DFT results

crystal, space group, functional, reflectivity at 450 nm [%], reflectivity at 550 nm [%], reflectivity at 633 nm [%], reflectivity at 650 nm [%]
zirconium silicon telluride (ZrSiTe), P4/nmm, r2SCAN+rVV10, 42, 40, 38, 37
W5Ti, Cmmm, DFT (r2SCAN), 53, 55, 58, 59
Ga4AuCu, P4/mmm, DFT (r2SCAN), 76, 64, 64, 64
SnGa3Ag12, P4/mmm, DFT (r2SCAN), 55, 86, 90, 90
Ga4Pt2MgSc, Amm2, DFT (r2SCAN), 54, 54, 54, 54
Y4As3S, I4/mmm, DFT (r2SCAN), 32, 31, 28, 28
PtRh4Y5, P4/mmm, DFT (r2SCAN), 34, 47, 55, 57
SrRhPtGe2, P4/nmm, DFT (r2SCAN), 46, 62, 65, 65
W2CrMn3, R-3m, DFT (r2SCAN), 58, 58, 60, 59
ordered Hf0.5Zr0.5, C2/m, DFT (r2SCAN), 59, 62, 59, 59
SnGa4Au3Ca2, P-4m2, DFT (r2SCAN), 54, 58, 55, 55
ordered Ba0.5Sr0.5In3, P-6m2, DFT (r2SCAN), 59, 64, 65, 67
AlCa2Ge2, P4/mbm, DFT (r2SCAN), 47, 47, 49, 47
Y2ScAl2, Immm, DFT (r2SCAN), 42, 50, 57, 58
Ag4MgSb2, R-3m, DFT (r2SCAN), 60, 57, 55, 54
MgHfRuRh, F-43m, DFT (r2SCAN), 43, 39, 57, 59
YTeSe, Immm, r2SCAN+rVV10, 23, 36, 43, 43
NbZrSe4, P2/m, r2SCAN+rVV10, 24, 34, 39, 41
Ti6IrZn, Pm-3, DFT (r2SCAN), 52, 58, 63, 62
Ag7Au3In2, Cmmm, DFT (r2SCAN), 77, 85, 86, 86
GaPt6Pd2, P4_2/mnm, DFT (r2SCAN), 64, 69, 72, 73
Zn4AgRhLa2, Amm2, DFT (r2SCAN), 52, 57, 56, 57
HgSb2, Cmcm, r2SCAN+rVV10, 75, 75, 72, 71
ordered IrIn0.5Al0.5, P4/mmm, DFT (r2SCAN), 40, 43, 49, 49
Al3Ni2Tm, P6/mmm, DFT (r2SCAN), 41, 49, 46, 47
AgPt2Rh, P4/mmm, DFT (r2SCAN), 66, 70, 72, 72
GaAu2Mg, P6_3/mmc, DFT (r2SCAN), 57, 67, 65, 65
Al7Ir4Mg3, C2/m, DFT (r2SCAN), 40, 41, 46, 49
CuPdCo, P4/nmm, DFT (r2SCAN), 58, 64, 70, 71
In3PdSr4, Pmm2, DFT (r2SCAN), 46, 47, 60, 60
Ga3Ir2Co, P4/mmm, DFT (r2SCAN), 42, 48, 52, 53
Na2ZnGe, Cmcm, DFT (r2SCAN), 54, 54, 47, 46